DFT results

We ran r2SCAN, harmonic, at constant volume on tetragonal ordered NaAgBr1.5Cl0.5 [#123] and found that its harmonic heat capacity at 298 K by r2SCAN is 97.2 J/(mol K).

We ran r2SCAN+rVV10, harmonic, at constant volume on trigonal PdPtHfS6 [#156] and found that its harmonic heat capacity at 298 K by r2SCAN is 198.9 J/(mol K).

We ran r2SCAN, harmonic, at constant volume on Ni3B [Pnma] and found that its harmonic heat capacity at 298 K by r2SCAN is 83.2 J/(mol K). In experiments on it, the heat capacity is 89.6 J/(mol K) (298 K).

We ran r2SCAN, harmonic, at constant volume on hexagonal ScPtAl [#189] and found that its harmonic heat capacity at 298 K by r2SCAN is 69.3 J/(mol K).

We ran r2SCAN, harmonic, at constant volume on ErNb3C4 [R-3m] and found that its harmonic heat capacity at 298 K by r2SCAN is 152.0 J/(mol K).

When Rb3Mo7S14F3 [P-1] is calculated with r2SCAN+rVV10, harmonic, at constant volume, the harmonic heat capacity at 298 K by r2SCAN is 580 J/(mol K).

When rhombohedral Li4NbSe2Cl3 [#160] is calculated with r2SCAN+rVV10, harmonic, at constant volume, the harmonic heat capacity at 298 K by r2SCAN is 228 J/(mol K).

When trigonal Tb5O4I3Cl4 [#143] is calculated with r2SCAN+rVV10, harmonic, at constant volume, the harmonic heat capacity at 298 K by r2SCAN is 355 J/(mol K).

We ran r2SCAN+rVV10, harmonic, at constant volume on hexagonal FrCsTe [#189] and found that its harmonic heat capacity at 298 K by r2SCAN is 74.4 J/(mol K).

When trigonal BaCa2As2 [#164] is calculated with r2SCAN+rVV10, harmonic, at constant volume, the harmonic heat capacity at 298 K by r2SCAN is 119.5 J/(mol K).

When tetragonal CsSrAs [#129] (element: Sr) is calculated with r2SCAN, harmonic, at constant volume, the harmonic heat capacity at 298 K by r2SCAN is 73.5 J/(mol K).

When rhombohedral TlRa2PaO6 [#148] is calculated with r2SCAN, harmonic, at constant volume, the harmonic heat capacity at 298 K by r2SCAN is 219 J/(mol K).

When ThZr2B6 [P6/mmm] is calculated with r2SCAN, harmonic, at constant volume, the harmonic heat capacity at 298 K by r2SCAN is 151.2 J/(mol K).

When orthorhombic YbYSn4 [#38] is calculated with r2SCAN, harmonic, at constant volume, the harmonic heat capacity at 298 K by r2SCAN is 146.4 J/(mol K).

We ran r2SCAN, harmonic, at constant volume on rhombohedral potassium hexafluorobismuthate (KBiF6) [#148] and found that its harmonic heat capacity at 298 K by r2SCAN is 172.0 J/(mol K).

When orthorhombic potassium aurate (KAuO2) [#63] is calculated with r2SCAN+rVV10, harmonic, at constant volume, the harmonic heat capacity at 298 K by r2SCAN is 81.2 J/(mol K).

We ran r2SCAN, harmonic, at constant volume on L12 HfAl3 [Pm-3m] and found that its harmonic heat capacity at 298 K by r2SCAN is 89.2 J/(mol K).

We ran r2SCAN, harmonic, at constant volume on tetragonal lithium beryllium silicate (Li2BeSiO4) [#82] and found that its harmonic heat capacity at 298 K by r2SCAN is 121.6 J/(mol K).

When rhombohedral CuNbBr6 [#148] is calculated with r2SCAN+D4, harmonic, at constant volume, the harmonic heat capacity at 298 K by r2SCAN is 193.6 J/(mol K).

We ran r2SCAN, harmonic, at constant volume on trigonal NaBi2InO6 [#143] (element: Bi) and found that its harmonic heat capacity at 298 K by r2SCAN is 208 J/(mol K).

When orthorhombic LiLuO2 [#62] (element: Li) is calculated with r2SCAN, harmonic, at constant volume, the harmonic heat capacity at 298 K by r2SCAN is 77.6 J/(mol K).

We ran r2SCAN+rVV10, harmonic, at constant volume on Rb3BaSbTe [P-6m2] (element: Ba) and found that its harmonic heat capacity at 298 K by r2SCAN is 148.2 J/(mol K).

We ran r2SCAN+rVV10, harmonic, at constant volume on tetragonal Fr2PdBr4 [#123] and found that its harmonic heat capacity at 298 K by r2SCAN is 170.8 J/(mol K).

When CaAgSb [P63mc] is calculated with r2SCAN, harmonic, at constant volume, the harmonic heat capacity at 298 K by r2SCAN is 72.6 J/(mol K).

We ran r2SCAN+rVV10, harmonic, at constant volume on hexagonal CsBaSb [#194] (element: Ba) and found that its harmonic heat capacity at 298 K by r2SCAN is 74.1 J/(mol K).

When orthorhombic MgIrGe [#62] (element: Ge) is calculated with r2SCAN, harmonic, at constant volume, the harmonic heat capacity at 298 K by r2SCAN is 69.9 J/(mol K).

When cubic ErNiH3 [#221] is calculated with r2SCAN, harmonic, at constant volume, the harmonic heat capacity at 298 K by r2SCAN is 70.5 J/(mol K).

We ran r2SCAN+rVV10, harmonic, at constant volume on trigonal LuAgSe2 [#164] and found that its harmonic heat capacity at 298 K by r2SCAN is 96.8 J/(mol K).

We ran r2SCAN, harmonic, at constant volume on tetragonal CsCu2S2 [#139] (element: Cu) and found that its harmonic heat capacity at 298 K by r2SCAN is 118.0 J/(mol K).

When rhombohedral Cs2Rb3AgSb2 [#166] (element: Rb) is calculated with r2SCAN+rVV10, harmonic, at constant volume, the harmonic heat capacity at 298 K by r2SCAN is 197.6 J/(mol K).

When tetragonal RaBaPbTeO6 [#82] is calculated with r2SCAN, harmonic, at constant volume, the harmonic heat capacity at 298 K by r2SCAN is 210 J/(mol K).

We ran r2SCAN+rVV10, harmonic, at constant volume on tetragonal CsCuWSe4 [#82] (element: Cs) and found that its harmonic heat capacity at 298 K by r2SCAN is 165.9 J/(mol K).